Calculated properties

- SF7B in P213, element: S: the Bethe-Salpeter equation for an X-ray absorption spectrum (on r2SCAN's bands) X-ray absorption cross section at the first maximum of the sulfur K edge from the Bethe–Salpeter equation 1.51 Mb